Simulation summary

Formula; Space group; System; Method; Remark; Result
CsPdGaF6; P312; -; r2SCAN; -; "principal component of the electric field gradient at the cesium site -11.2 ×10²¹ V/m²; EFG asymmetry (Cs) 0.00; abs(C_Q) for Cs 0.933 MHz; frequency of the uppermost Cs NQR line 0.200 MHz; principal component of the electric field gradient at the gallium site 0.64 ×10²¹ V/m²; EFG asymmetry (Ga) 0.00"
EuThF6; Cmme; -; r2SCAN; -; "5d orbital population per Eu atom (occupied states) 0.6; Eu 5d-band center vs. VBM (occupied states) -8.19 eV; 4f orbital population per Eu atom (occupied states) 7.0; Eu 4f-band center vs. VBM (occupied states) -0.05 eV; 6d orbital population per Th atom (occupied states) 1.1; Th 6d-band center vs. VBM (occupied states) -8.74 eV"
GaB3N3As; R3m; keeping the AlB3N3As lattice; PBEsol; -; softest optical mode frequency at q = 0 (negative if unstable) 89.58 1/cm
amorphous Nb2O5; -; holes trapped by the film itself, mean over sites; HSE06; "this method missed its lab check; a learned potential made the glass; only 2 of 6 sites gave a value"; "vertical charge transition level above the VBM, charge +1 to +2 -0.37 eV; E_CBM − ε_vert(+1→+2) 4.65 eV"
Rb2NaCrF6; Fm-3m; -; r2SCAN+U; -; "4p orbital population per Rb atom (occupied states) 6.0; Rb 4p-band center vs. VBM (occupied states) -8.67 eV; 3d orbital population per Cr atom (occupied states) 3.9; Cr 3d-band center vs. VBM (occupied states) -1.99 eV; 2p orbital population per F atom (occupied states) 5.7; F 2p-band center vs. VBM (occupied states) -3.32 eV"
NiIn2SnO6; R3; -; r2SCAN+U and HSE06; -; "wavenumber ν̃ of the most intense IR line 449 1/cm; integrated molar absorption coefficient of the strongest IR band 2008 km/mol; ΣI_IR 6501 km/mol; ω_LO,max 656 1/cm"
GaN; -; (Be_{Ga}–P_{N}) defect complex; r2SCAN; "Be_Ga–P_N(+5) can rearrange into a lower defect; Be_Ga–P_N(+5) has rearranged away from the named sites; Be_Ga–P_N(+5) may not be converged; Be_Ga–P_N can rearrange into a lower defect"; metastable (+5/+4) thermodynamic transition level above the valence band edge -0.06 eV
Ca6HfS8; Fm-3m; -; r2SCAN; -; "calculated minimum direct band gap 2.68 eV; calculated band gap including spin-orbit coupling 2.61 eV"
Cm2SnI2; P-3m1; -; r2SCAN+rVV10; -; "electron effective mass in the ab plane 0.27 m_e; effective electron mass in the c direction 1.1 m_e"
NbMnRh6; P4/mmm; -; r2SCAN; -; "Nb-4d N(E_F) per eV per Nb atom 0.51; Mn-3d N(E_F) per eV per Mn atom 0.45; Rh-4d N(E_F) per eV per Rh atom 0.72"
ZrNb3In2C2; P3m1; -; r2SCAN; -; "unscreened intraband plasma energy 3.25 eV; smallest principal value of unscreened ħω_p 2.48 eV; lowest plasmon excitation energy 17.12 eV; solar energy absorption of an opaque layer 47 %; daylight transmittance of a 10 nm film 23 %; hyperbolic bandwidth 0.00 eV"
SiN1.333 glass; -; Pb_{Si}, average over sites; HSE06; "this method missed its lab check in oxides; a learned potential made the glass"; "vertical charge transition level above the VBM, charge -1 to -2 2.89 eV; E_CBM − ε_vert(-1→-2) 1.34 eV"
Au3Cu2Ge; P4/mmm; Pb_{Ge}, 1 out of 4; r2SCAN+SOC; -; substitutional energy -0.04 eV
Fm-3m MgSe(100) on Ibam SiS2(110); -; -; r2SCAN+rVV10; -; "work of interfacial separation 0.289 J/m^2; shortest distance across the interface 2.87 angstrom; interface dipole Δ 0.775 eV"
C4H7ONICl; P-1; -; r2SCAN+rVV10; -; "principal component of the electric field gradient at the chlorine site 28.7 ×10²¹ V/m²; EFG asymmetry (Cl) 0.01; abs(C_Q) for Cl 56.7 MHz; frequency of the uppermost Cl NQR line 28.3 MHz"
Ba3RhCu; P21/m; -; r2SCAN; -; "absorption cross section per particle volume (C_abs/V) for a small sphere immersed in water, 400 to 700 nm 23 μm²/μm³; absorption cross section per particle volume (C_abs/V) for a small sphere immersed in water, 700 to 1350 nm 7.2 μm²/μm³"
α-VO(TeO3); -; -; r2SCAN+U; -; "hole effective density of states (Nv) at 300 K 7e+19 cm⁻³; valence-band separation E_v1 − E_v2 within the VBM spin channel 0.00 eV; energy separation between the spin-up and spin-down valence-band maxima 1.24 eV"
AuTePSe; R3m; -; RPA@r2SCAN; -; E_f 0.24 eV/atom
KLi2CeBr6; R3; -; r2SCAN+U; -; "depth of the opposite-spin VBM below the overall VBM 1.23 eV; opposite-spin conduction band edge above the CBM 0.85 eV"
Sr6Sc2Al4O15; C2; Fe_{Sc}; r2SCAN with HSE06 band edges; -; "zero-phonon line for hole capture in charge state -1 3.59 eV; E_rel (h⁺ capture at q = -1) 1.15 eV; average phonon energy ⟨ħω⟩ for hole trapping at a defect of charge -1 65 meV; lower limit of the Huang-Rhys parameter for hole capture at q = -1 17.8; classical energy barrier for hole capture by multiphonon emission at charge -1 1.28 eV; E_em (radiative h⁺ capture, initial charge -1) 2.43 eV"
Hf6RhIn2; P-62m; -; r2SCAN; -; product of resistivity and electron mean free path along the least favourable axis 31.8 ×10⁻¹⁶ Ω m²
Ge3TeSe2; P3m1; N_{Se}, Wyckoff site 1b, x = 1/3, y = 2/3, z = 0.8; HSE06; -; "(0/-1) thermodynamic transition level above the valence band edge 0.00 eV; (0/-1) thermodynamic transition level below the conduction band edge 0.69 eV"
IrGa contact on Ge (001); -; -; r2SCAN with HSE06 band edges; this method failed its lab check; "n-type Schottky barrier height 0.62 eV; p-type Schottky barrier height 0.04 eV"
Co2GeO3; P-1; at 300 K; r2SCAN+U; -; "cubic anharmonic force as a percentage of the harmonic force at classical thermal displacements 19; percent 4-phonon contribution to τ⁻¹ of heat-carrying phonons 7; coherence contribution to lattice thermal conductivity in percent 7"